Computed values

At the DFT-r2SCAN level, Na12Mg8GeTe12 (Im-3) shows a net magnetic moment of 0.0 μB/atom.